Computed values

BaAg2SiSe2Te2 (C2), Bi substituting for Se, 1 in 8 by r2SCAN => lattice constant a 10.31 Å, unit cell dimension b 8.572 Å, unit-cell parameter c 7.298 Å, mean nearest-neighbor distance d$_{NN}$ of the dopant site 2.624 Å, relative change in mean atomic volume 1.596 %